## GaV3C in Cmcm, orthorhombic
PBEsol results
bulk modulus K: 197 GPa

## AuAg in Pmmn, orthorhombic
r2SCAN results
E_form: -0.1 eV atom⁻¹
observed: Ag0.5Au0.5 (alloy, Fm-3m): formation enthalpy = -0.95 kcal/mol (solid solution)

## Al2GaSb3 in Cc, monoclinic, 300 K
r2SCAN+rVV10 results
lattice contribution to the thermal conductivity parallel to a: 42 W/m-K
lattice thermal conductivity along the b axis: 40 W/m-K
lattice thermal conductivity along [001]: 40 W/m-K

## YPd3 in P63/mmc
r2SCAN results
ε′(633 nm): 9.4
dielectric loss factor ε″ at 633 nm wavelength: 15

## K2NaMnF6 in I4/mmm
r2SCAN+U results
modulus of rigidity: 22.0 GPa
modulus of elasticity: 57.4 GPa
negative ratio of transverse to axial strain: 0.31
calculated density: 3.15 g/cm3
bulk modulus (K): 49.5 GPa
elastic anisotropy (universal index): 0.69

## In2AlF6 in C2/m
r2SCAN results
remark: metallic, and in good metals electrons carry most of the heat
B/G ratio: 1.86
speed of sound (longitudinal): 4.56 km/s
transverse sound velocity: 2.55 km/s
Debye-averaged speed of sound: 2.84 km/s
Debye temperature T_D: 353 K
minimum lattice thermal conductivity: 0.93 W/m-K

## amorphous Y–Si–O (26.8 at.% Y, 11 at.% Si and 62.2 at.% O)
r2SCAN+rVV10 results
remark: a learned potential made the glass
electronic dielectric constant: 3.47
static dielectric constant: 14.9

## Mg3Pd in P63/mmc
r2SCAN results
ε′(633 nm): -10
dielectric loss factor ε″ at 633 nm wavelength: 9.6